| formula | symmetry | method | result |
|---|---|---|---|
| TiCo5 | F-43m | SevenNet-l3i5 (machine-learned potential) | cell volume V 291.1 Å³; number of atoms in the cell 24 |
| LiAl₂VN₄ | No. 31 | r2SCAN | cell volume V 170.9 Å³; number of formula units Z 2 |
| Nb₄Se₇S | No. 160 | r2SCAN+D3(BJ) | cell volume V (hexagonal axes) 784.2 Å³; number of formula units Z 3; volume per atom 21.78 Å³ |
| ZrGeSi2O8 | C2 | revPBE | cell volume V 454.3 Å³; number of formula units Z 2; volume per atom 18.93 Å³ |
| HfNb₄C₂N₃ | No. 160 | SevenNet-0 (machine-learned potential) | cell volume V (hexagonal axes) 340.9 Å³; number of formula units Z 3 |
| Mg₃In₂Sn₃ | No. 71 | r2SCAN | cell volume V 384.4 Å³; number of formula units Z 2 |
| RbK₅I₆ | No. 12 | PBEsol | cell volume V 1049 Å³; number of atoms in the cell 24 |
| TiO2 | Cmc21 | PBE | cell volume V 594.1 Å³; number of formula units Z 8; volume per atom 24.76 Å³ |
| δ-NaAsSe₂ | - | PBE+D3 | cell volume V 1593 Å³; number of atoms in the cell 64 |
| V₄Al₂CN | No. 164 | r2SCAN | cell volume V 93.28 Å³; number of atoms in the cell 8 |
| Nb₂Se₂S | No. 11 | r2SCAN | cell volume V 198.6 Å³; number of formula units Z 2; volume per atom 19.86 Å³ |
| AgGaSTe | No. 9 | OFR2 | cell volume V 401.7 Å³; number of formula units Z 4 |
| alumina | No. 164 | MACE-MPA-0 (machine-learned potential) | cell volume V (Z = 1) 50.26 Å³; volume per atom 10.05 Å³ |
| Nb₃Ru₄Zn | No. 166 | PBEsol | cell volume V (hexagonal axes, Z = 3) 356.8 Å³; volume per atom 14.86 Å³ |
| LuHfNbO₆ | No. 7 | HSE06 | cell volume V (18 atoms) 210.6 Å³ |
| Tl₁₆SrLa₁₅Ti₁₅VO₆₄ | No. 99 | r2SCAN+U+rVV10 | cell volume V 1661 Å³; number of atoms in the cell 112 |
| Ag₂ClBr | No. 122 | GFN1-xTB (tight binding) | cell volume V 474.2 Å³; number of formula units Z 4; volume per atom 29.64 Å³ |
| K₂LiTlCl₆ | No. 225 | r2SCAN+rVV10 | cell volume V 1037 Å³; number of formula units Z 4 |
| MnZn₁₅Ge₁₆As₂₄P₈ | No. 1 | HSEsol | cell volume V (Z = 1) 1385 Å³; volume per atom 21.64 Å³ |
| Si2Sb3 | P21/m | r2SCAN+rVV10 | cell volume V (80 atoms) 2156 Å³ |
| monoclinic cupric oxide | - | r2SCAN+U | cell volume V (Z = 4) 84.88 Å³; volume per atom 10.61 Å³ |
| RbCu₂RhCl₈ | No. 147 | r2SCAN+rVV10 | cell volume V (12 atoms) 275.3 Å³ |
| Co₂Pd₃Si₁₀ | No. 71 | PET-OMat-S (machine-learned potential) | cell volume V 442.1 Å³; number of formula units Z 2 |
| CaNiCo₂O₆ | No. 63 | r2SCAN | cell volume V 441.2 Å³; number of formula units Z 4 |